DFT results

- SrYAl<sub>2</sub>Ga<sub>2</sub> (space group No. 44): SevenNet-l3i5 (machine-learned potential) cell volume V (Z = 2) 258.7 Å³
- Nb2RuCu (space group P4mm): PBEsol cell volume (Z = 1) 60.40 Å³, volume per atom 15.10 Å³